We ran hybrid DFT (HSE06) on the point defect Se_Zn in ordered Cd0.25Zn0.75Se (P-43m, #215) and found that its transition level above valence band (+2/+1) is 0.15 eV, its transition level below conduction band (+2/+1) is 1.95 eV, its transition level above valence band (+1/0) is 0.53 eV, its transition level below conduction band (+1/0) is 1.57 eV, its transition level above valence band (0/-2) is 1.81 eV and its transition level below conduction band (0/-2) is 0.29 eV. When the point defect Si_N in rock-salt YN is calculated with hybrid DFT (HSE06), the transition level above valence band (+2/+1) is 0.33 eV, the transition level below conduction band (+2/+1) is 0.77 eV, the transition level above valence band (+1/0) is 0.68 eV, the transition level below conduction band (+1/0) is 0.41 eV, the transition level above valence band (0/-1) is 1.02 eV and the transition level below conduction band (0/-1) is 0.07 eV. We ran r2SCAN with HSE06 band edges on the point defect Be_Zr in polar orthorhombic ZrO2 (remark: further charges may be stable) and found that its transition level above valence band (0/-2) is 1.50 eV and its transition level below conduction band (0/-2) is 3.99 eV. When the point defect Br_S in Nb2S9 (P-1, #2) (lattice site 2i, frac. coords [0.4, 0.09, 0.21]) is calculated with hybrid DFT (HSE06), the transition level above valence band (0/-1) is 0.63 eV and the transition level below conduction band (0/-1) is 1.41 eV. When the point defect H_i in Nb6LiCl19 (Pmma, #51) is calculated with r2SCAN+rVV10 with HSE06 band edges, the transition level above valence band (+1/0) is 0.85 eV, the transition level below conduction band (+1/0) is 0.83 eV, the transition level above valence band (0/-1) is 1.53 eV and the transition level below conduction band (0/-1) is 0.15 eV. When the point defect Si_Cu in wurtzite-stannite CdCu2SiS4 is calculated with r2SCAN with HSE06 band edges, the transition level above valence band (+3/+1) is 0.46 eV, the transition level below conduction band (+3/+1) is 1.87 eV, the transition level above valence band (+1/-1) is 1.63 eV and the transition level below conduction band (+1/-1) is 0.70 eV. We ran r2SCAN with HSE06 band edges on O vacancy in CaSc2O4 (Cmcm) (site 4c at 0 0.45 0.25) (remark: further charges may be stable) and found that its transition level above valence band (+2/+1) is 2.98 eV, its transition level below conduction band (+2/+1) is 1.50 eV, its transition level above valence band (+1/0) is 4.34 eV and its transition level below conduction band (+1/0) is 0.15 eV. When the point defect Se_P in Cd3Ag2P10 (R3m, #160) (at (0.18, 0.82, 0.24) on the 9b Wyckoff position) is calculated with hybrid DFT (HSE06) (remark: further charges may be stable), the transition level above valence band (+1/-1) is 1.34 eV and the transition level below conduction band (+1/-1) is 0.19 eV. We ran r2SCAN+rVV10 with HSE06 band edges on Sm on Ag's site in AgZnInSe3 (Cm) (remark: further charges may be stable; 4f levels left out) and found that its transition level above valence band (+2/+1) is 0.89 eV, its transition level below conduction band (+2/+1) is 0.06 eV, its transition level above valence band (+1/0) is 0.94 eV and its transition level below conduction band (+1/0) is 0.01 eV. We ran hybrid DFT (HSE06) on the point defect N_O in ZrSiO4 (I4_1/amd, #141) and found that its transition level above valence band (+2/+1) is 0.91 eV, its transition level below conduction band (+2/+1) is 5.53 eV, its transition level above valence band (+1/0) is 1.42 eV and its transition level below conduction band (+1/0) is 5.03 eV. We ran DD-RSH-CAM on the point defect O_i in BaSiP2O8 (C2/m, #12) and found that its transition level above valence band (+1/0) is 3.03 eV, its transition level below conduction band (+1/0) is 6.87 eV, its transition level above valence band (0/-2) is 5.13 eV and its transition level below conduction band (0/-2) is 4.77 eV. When F on Se's site in Cu2CdGeTeSe3 (Cm) (site 2a at 0.89 0 0.75) is calculated with DD-RSH-CAM, the transition level above valence band (+1/-1) is 0.78 eV and the transition level below conduction band (+1/-1) is 0.28 eV. We ran r2SCAN with HSE06 band edges on the point defect V_Si in chalcopyrite MgSiP2 and found that its transition level above valence band (+2/+1) is 0.81 eV, its transition level below conduction band (+2/+1) is 1.19 eV, its transition level above valence band (+1/0) is 0.98 eV and its transition level below conduction band (+1/0) is 1.02 eV. We ran hybrid DFT (HSE06) on the point defect F_Se in GeAsSe (Pnna, #52) and found that its transition level above valence band (+1/0) is 1.29 eV, its transition level below conduction band (+1/0) is 1.03 eV, its transition level above valence band (0/-1) is 1.38 eV and its transition level below conduction band (0/-1) is 0.94 eV. We ran r2SCAN with HSE06 band edges on Al on Sn's site in Cd2SnGeP4 (I-4) and found that its transition level above valence band (0/-1) is 0.03 eV and its transition level below conduction band (0/-1) is 1.37 eV. When the point defect S_Zn in Zn4P6N12S (I-43m, #217) is calculated with hybrid DFT (HSE06), the transition level above valence band (+3/+2) is 0.07 eV, the transition level below conduction band (+3/+2) is 5.76 eV, the transition level above valence band (+2/+1) is 0.95 eV, the transition level below conduction band (+2/+1) is 4.88 eV, the transition level above valence band (+1/0) is 1.48 eV and the transition level below conduction band (+1/0) is 4.35 eV. We ran hybrid DFT (HSE06) on the point defect F_Se in bulk Janus 2H-MoSeS and found that its transition level above valence band (+1/0) is 0.44 eV and its transition level below conduction band (+1/0) is 0.92 eV. We ran DD-RSH-CAM on the point defect Si_As in Sr3As4 (Fdd2, #43) (at (0.09, 0.5, 0.0) on the 16b Wyckoff position) and found that its transition level above valence band (+1/0) is 0.35 eV, its transition level below conduction band (+1/0) is 0.85 eV, its transition level above valence band (0/-1) is 0.72 eV and its transition level below conduction band (0/-1) is 0.48 eV. When the point defect Bi_Ba in Ba3Bi2P4O16 (C2/c, #15) (Wyck. 4e, frac. coords [0, 0.05, 0.25]) is calculated with r2SCAN with HSE06 band edges, the transition level above valence band (+1/0) is 3.83 eV and the transition level below conduction band (+1/0) is 1.70 eV. When the point defect V_Po in LaHPo (P-6m2, #187) is calculated with r2SCAN with HSE06 band edges (remark: further charges may be stable), the transition level above valence band (+2/+1) is 1.02 eV, the transition level below conduction band (+2/+1) is 1.21 eV, the transition level above valence band (+1/0) is 1.79 eV and the transition level below conduction band (+1/0) is 0.44 eV. We ran hybrid DFT (HSE06) on B on Si's site next to P on Si's site in HfSiO4 (I41/amd) (remark: some electrons of B_Si–P_Si(-4) may be the host's own; B_Si–P_Si(-4) may not be converged) and found that its transition level above valence band (-2/-4) is 6.65 eV and its transition level below conduction band (-2/-4) is 0.59 eV. We ran DD-RSH-CAM on the point defect Nb_Zr in Ruddlesden-Popper ZrBa2O4 and found that its transition level above valence band (+1/0) is 4.44 eV and its transition level below conduction band (+1/0) is 1.50 eV. When the point defect Fe_Li in PrLiO2 (P2_1/c, #14) is calculated with DD-RSH-CAM (remark: further charges may be stable; 4f levels left out), the transition level above valence band (0/-1) is 5.78 eV and the transition level below conduction band (0/-1) is 0.45 eV. We ran hybrid DFT (HSE06) on the (Fe_i–C_Si) defect complex in diamond cubic Si (Fd-3m, #227) and found that its transition level above valence band (+1/0) is 0.83 eV and its transition level below conduction band (+1/0) is 0.32 eV.